Simulation summary

* GaSbZr2 in P2_1/m: r2SCAN meta-GGA R at λ = 450 nm 44 %, R at λ = 550 nm 49 %, R at λ = 633 nm 52 %, R at λ = 650 nm 52 %